{"formula": "rhombohedral silicon dioxide", "sg": "R-3", "case": "Ga-for-Si substitution (Ga_Si), Ga doping level: 16.7%", "xc": "HSE06", "⟨d⟩ from the doped site to its 4 NNs [angstrom]": 1.820, "volumetric strain based on volume per atom [%]": 3.004}